DFT results

- MnPd2Ag [P4/mmm]: r2SCAN meta-GGA cell volume V (Z = 1) 61.80 Å³
- Au3In3N2Sb2 [P4mm, no. 99]: RPBE volume of the unit cell (10 atoms) 224.1 Å³